DFT results

| Compound | Symmetry | System | Theory | Softest optical mode frequency at q = 0 (negative if unstable) [cm⁻¹] |
|---|---|---|---|---|
| Ba3P2 | P-3m1 | - | DFT-r2SCAN | 69.60 |
| BeCdSn2As4 | I-4 | - | DFT (LDA) | 58.64 |
| Fe₂Ni₃Ge | P-3m1, no. 164 | - | SevenNet-l3i5 (machine-learned potential) | 52.51 |
| Hf2S | P63/mmc | +1.5% biaxial strain in the (0001) plane, other dimensions held | MACE-MPA-0 (machine-learned potential) | 63.62 |
| InLaTe₂ | R3m, no. 160 | - | vdW-DF2 | 42.45 |
| CsCl-type cobalt monosilicide | - | uniaxial strain ε = -0.5% along [001] | PET-OMat-S (machine-learned potential) | 263.4 |
| SrAg₆F₈ | R-3, no. 148 | uniaxial strain ε = -1.5% along [1-100] | DFT-PBEsol | 37.34 |
| Ta₄WV | P4/mmm, no. 123 | - | PET-OMat-S (machine-learned potential) | 44.28 |
| CaScAg₂Pb₂ | P-3m1, no. 164 | same cell size and shape as CaScCu₂Pb₂ | PET-OMat-S (machine-learned potential) | 59.94 |
| Cu₃AsS₄ | P-43m, no. 215 | - | HSE12 | 68.51 |
| C2H6Cd | P21/c | at 6 GPa | HSE06+D3(BJ) | 40.48 |
| C₉H₈INO₂S | P-1, no. 2 | at a pressure of 3 GPa | PET-MAD-S 1.6+D3(BJ) (machine-learned potential) | 54.32 |